With PET-OMATPES (a learned potential that was trained on r2SCAN), at its own relaxed structure and not DFT's, we obtain for cupric sulfate (#62) a unit-cell volume (24 atoms) of 269.3 Å³ and a volume per atom of 11.22 Å³. With r2SCAN, we obtain for B1 Bi2 Mn4 (#87) a unit cell volume (28 atoms) of 497.6 Å³. Calculations on In1 Mg1 Rh2 (#123) with PET-OMat-S (machine-learned potential) yield a conventional cell volume of 64.37 Å³, a number of atoms in the cell of 4 and a volume per atom of 16.09 Å³. Calculations on Mo1 S4 Zr1 (#10) with rev-vdW-DF2 yield a volume of the unit cell of 116.1 Å³, a number of formula units Z of 1 and a volume per atom of 19.35 Å³. With r2SCAN, we obtain for Ga2 In1 Se3 (#8) a volume of the unit cell of 657.6 Å³, a number of atoms in the cell of 24 and a volume per atom of 27.40 Å³. Calculations on zinc-blende beryllium telluride with PBE yield a conventional cell volume (8 atoms) of 181.7 Å³ and a volume per atom of 22.71 Å³. Calculations on scacchite (manganous chloride) with r2SCAN+rVV10 yield a unit cell volume (hexagonal axes) of 202.4 Å³ and a number of formula units Z of 3. Calculations on Au5 Pd6 Zr1 (#65) with r2SCAN yield a volume of the conventional unit cell of 392.4 Å³, a number of formula units Z of 2 and a volume per atom of 16.35 Å³. With PBE, we obtain for Bi1 Sb1 V6 (#187) a conventional cell volume of 127.8 Å³, a number of formula units Z of 1 and a volume per atom of 15.98 Å³. With PBE+D3, we obtain for beta-tripotassium hexafluoroaluminate a conventional cell volume (Z = 10) of 1549 Å³. Calculations on Na2SnS3 (C2/m) with r2SCAN+rVV10 yield a unit-cell volume of 501.1 Å³ and a number of formula units Z of 4. With EAM (force field), we obtain for Ag2 Au1 Cu5 (#38) a cell volume V of 226.5 Å³, a number of formula units Z of 2 and a volume per atom of 14.16 Å³. Calculations on Mg8 S7 Se1 (#156) with PBEsol yield a unit-cell volume of 367.6 Å³ and a number of formula units Z of 1. Calculations on Au2 Pd1 Sn2 (#15) with PBEsol yield a unit cell volume (20 atoms) of 388.0 Å³ and a volume per atom of 19.40 Å³. Calculations on Hf6Sb2As (P-62m) with r2SCAN yield a cell volume V (9 atoms) of 187.7 Å³. Calculations on yttrium monoaluminate (#167) with SCAN yield a unit cell volume (hexagonal axes, Z = 6) of 301.2 Å³. Calculations on Ag1 Rh1 Se2 (#166) with MACE-MPA-0 (machine-learned potential) yield a cell volume V (hexagonal axes, 12 atoms) of 242.1 Å³. With PBE+D3(BJ), we obtain for chalcopyrite CuInSe2 (I-42d) a unit cell volume (Z = 4) of 393.2 Å³ and a volume per atom of 24.58 Å³. With PBE, we obtain for WSCl4 (P-1) a unit cell volume of 457.8 Å³ and a number of formula units Z of 2. Calculations on As1 Cl4 Cs1 (#65) with LDA yield a volume of the unit cell (Z = 2) of 388.0 Å³ and a volume per atom of 32.33 Å³. Calculations on ordered Cd0.5Mg0.5S0.5Se0.5 (#160) with HSE06 yield a unit cell volume (hexagonal axes, 24 atoms) of 618.7 Å³. Calculations on Li1 Sn1 Sr1 (#194) with LDA yield a unit cell volume (Z = 4) of 313.9 Å³. Calculations on ScPd2Cu (I4/mmm) with r2SCAN+SOC yield a volume of the conventional unit cell of 121.2 Å³, a number of formula units Z of 2 and a volume per atom of 15.16 Å³. With r2SCAN, we obtain for Nb5S4 (I4/m) a volume of the conventional unit cell (18 atoms) of 310.6 Å³ and a volume per atom of 17.25 Å³.